crystal & symmetry & method & result \\
\hline
Fe2CrMn5Mo4 & C2/m, No. 12 & LDA & unit-cell volume (Z = 2) 280.6 Å³ \\
Rh2GaRbSe6 & C2/m, No. 12 & r2SCAN+rVV10 & volume of the conventional unit cell 548.4 Å³; number of formula units Z 2; volume per atom 27.42 Å³ \\